WTa$_{2}$Si$_{6}$ [C222]
functional: DFT-r2SCAN
min. optical phonon freq. at Γ (imag. as negative): 129.3 cm⁻¹

Nb$_{3}$Ti$_{2}$N$_{5}$ [C2/m]
functional: PET-MAD-S 1.6 (machine-learned potential)
min. optical phonon freq. at Γ (imag. as negative): -147.7 cm⁻¹

Pt8AgAu [P2/m]
functional: SevenNet-l3i5 (machine-learned potential)
min. optical phonon freq. at Γ (imag. as negative): 39.61 cm⁻¹

LaAuGa2 [R-3m], -3% biaxial strain in the (0001) plane
functional: DFT-HSE06
min. optical phonon freq. at Γ (imag. as negative): 75.38 cm⁻¹

In4GaPAs4 [Imm2]
functional: PET-OMat-S (machine-learned potential)
min. optical phonon freq. at Γ (imag. as negative): 44.55 cm⁻¹

L12 Al$_{3}$Ti [Pm-3m], +0.5% uniaxial strain along [110]
functional: DFT-HSE06
min. optical phonon freq. at Γ (imag. as negative): 266.0 cm⁻¹

CuNiY$_{2}$ [Amm2]
functional: DFT-PBEsol
min. optical phonon freq. at Γ (imag. as negative): 125.9 cm⁻¹
λ$_{e}$-ph: 0.279
electron mean free path at room temperature: 6.914 nm

SnCoCuAu [P3m1]
functional: HSEsol
min. optical phonon freq. at Γ (imag. as negative): 101.0 cm⁻¹

rhombohedral Sb$_{2}$Te$_{3}$, +0.8% uniaxial strain along [1-100]
functional: DFT (LDA)
min. optical phonon freq. at Γ (imag. as negative): 52.58 cm⁻¹

Zn2Ni3As [R-3m]
functional: MACE-MPA-0 (machine-learned potential)
min. optical phonon freq. at Γ (imag. as negative): -52.52 cm⁻¹

TiRh$_{2}$Mn [Fm-3m], on the lattice of MnRh2Ga
functional: DFT-PBEsol
min. optical phonon freq. at Γ (imag. as negative): 206.2 cm⁻¹

GaNi$_{2}$Zn [P4/mmm]
functional: DFT-HSE06
remark: doubtful: it relaxed to a cell whose proportions differ from the given one's by over 8%
min. optical phonon freq. at Γ (imag. as negative): 149.9 cm⁻¹

Cd4ZnGa [P4/mmm]
functional: DFT-PBEsol
min. optical phonon freq. at Γ (imag. as negative): 19.29 cm⁻¹

Mg2HgZn2O5 [R3m]
functional: DFT-r2SCAN
min. optical phonon freq. at Γ (imag. as negative): 19.61 cm⁻¹

WPt2Ni [I4/mmm], on the lattice of WRu2Ni
functional: DFT-r2SCAN
min. optical phonon freq. at Γ (imag. as negative): 136.6 cm⁻¹

Ti$_{2}$MoHfN$_{4}$ [Pmmm]
functional: DFT-PBEsol
min. optical phonon freq. at Γ (imag. as negative): -163.5 cm⁻¹

LiNbOsSn [F-43m]
functional: DFT-r2SCAN
min. optical phonon freq. at Γ (imag. as negative): 173.9 cm⁻¹
average high-frequency dielectric constant: 22.59
mean long-wavelength refractive index: 4.753
birefringence (n$_{e}$ − n$_{o}$): 0.000

NbLi$_{3}$Se$_{2}$Te$_{2}$ [Cmm2]
functional: DFT-PBEsol
min. optical phonon freq. at Γ (imag. as negative): 33.42 cm⁻¹
average high-frequency dielectric constant: 4.197
mean long-wavelength refractive index: 2.049

In$_{2}$RhY [Cmcm]
functional: DFT-PBEsol
min. optical phonon freq. at Γ (imag. as negative): 81.08 cm⁻¹

Cd$_{2}$Si$_{2}$P$_{3}$Sb [C2]
functional: DFT-r2SCAN
min. optical phonon freq. at Γ (imag. as negative): 58.83 cm⁻¹

Ba2Pd2SiGe5 [Amm2]
functional: SevenNet-0 (machine-learned potential)
min. optical phonon freq. at Γ (imag. as negative): 42.43 cm⁻¹

AlIn$_{3}$As$_{4}$ [Amm2]
functional: DFT-PBEsol
min. optical phonon freq. at Γ (imag. as negative): 40.73 cm⁻¹
average κ$_{L}$ at room temperature: 13.94 W/mK
isotropic average of the lattice thermal conductivity tensor at room temperature in the absence of isotopic disorder: 13.96 W/mK

Mo$_{4}$ZrTa [F-43m]
functional: DFT-HSE06
min. optical phonon freq. at Γ (imag. as negative): 135.2 cm⁻¹

BeHg3S4 [I-42m], +0.5% biaxial strain in the (001) plane
functional: HISS
min. optical phonon freq. at Γ (imag. as negative): 37.62 cm⁻¹

Al$_{2}$Ga$_{2}$InAs$_{5}$ [I-4m2], -3% uniaxial strain along [110]
functional: DFT-HSE06
min. optical phonon freq. at Γ (imag. as negative): 53.61 cm⁻¹

InYAgNaI$_{6}$ [R3], -2% biaxial strain in the (0001) plane
functional: PET-MAD-S 1.6 (machine-learned potential)
min. optical phonon freq. at Γ (imag. as negative): 28.80 cm⁻¹

Al$_{2}$Mg$_{2}$Te$_{4}$Se [P-3m1], +1% uniaxial strain along [1-100]
functional: PET-OMAD-S+D3(BJ) (machine-learned potential)
min. optical phonon freq. at Γ (imag. as negative): 30.55 cm⁻¹

Ag2SnGeBr6 [R3], -3% uniaxial strain along [0001]
functional: DFT-r2SCAN
min. optical phonon freq. at Γ (imag. as negative): 27.15 cm⁻¹

Cu$_{5}$Rh [R32]
functional: MACE-MPA-0 (machine-learned potential)
min. optical phonon freq. at Γ (imag. as negative): 100.9 cm⁻¹

Kr [P6$_{3}$/mmc], at 2 GPa
functional: HSE06+D3
min. optical phonon freq. at Γ (imag. as negative): 33.51 cm⁻¹

costibite CoSbS [Pmn2$_{1}$]
functional: DFT-PBEsol
min. optical phonon freq. at Γ (imag. as negative): 118.7 cm⁻¹

Al$_{4}$Ga$_{2}$PdY [P4/mmm]
functional: DFT-PBEsol
min. optical phonon freq. at Γ (imag. as negative): 53.94 cm⁻¹
ρ$_{ph}$(300 K) in the ab plane: 17.31 μΩ·cm
phonon-limited resistivity along the c axis at room temperature: 38.00 μΩ·cm
λ$_{e}$-ph: 0.385
electron mean free path at room temperature: 12.28 nm